{"compound": "hexagonal lanthanum sesquioxide", "system": "silicon-on-lanthanum substitution adjacent to a fluorine-on-oxygen substitution", "method": "r²SCAN", "(0/+2) transition level above the valence band [eV]": 3.86}
{"compound": "MgHg3Te4", "space_group": "P-43m", "system": "Te on Hg's site", "method": "HSE", "(+1/+2) double donor level above the valence band [eV]": 0.28, "(+1/+2) double donor level below the conduction band [eV]": 0.49, "(0/+1) donor level above the valence band [eV]": 0.34, "(0/+1) donor level below the conduction band [eV]": 0.43}
{"compound": "2H-zinc monoselenide", "system": "lithium-on-zinc substitution", "experimental value": "ZnSe (F-43m): defect level above the valence band 114 meV, or 0.114 eV (for Li, acceptor, cation site), defect level above the valence band 85 meV (single crystal, for Li, acceptor, from fit of hole concentration against temperature, Hall carrier concentration)", "method": "r2SCAN with HSE06 band edges", "(-1/0) acceptor level above the valence band [eV]": 0.11, "(-1/0) acceptor level below the conduction band [eV]": 2.35}
{"compound": "Zn2TeSe", "space_group": "P3m1", "system": "Te on Zn's site, site 1b at 1/3 2/3 0.47", "method": "r2SCAN+rVV10 with HSE06 band edges", "(-2/-1) double acceptor level above the valence band [eV]": 1.14, "(-2/-1) double acceptor level below the conduction band [eV]": 0.36}